With r2SCAN, we obtain for Ca9Sn3O2 (P-3m1) a calculated direct gap Eg,dir with spin-orbit coupling included of 0.31 eV.